1. Cs₄MnSb₂Br₁₂ (R3̄m): r2SCAN+U+rVV10 field gradient Vzz (Mn) -0.189 ×10²¹ V/m², field gradient's asymmetry (Mn) 0.03, quadrupole coupling size (Mn) 1.51 MHz, highest NQR line (Mn) 0.452 MHz, field gradient Vzz (Sb) -5.71 ×10²¹ V/m², field gradient's asymmetry (Sb) 0.02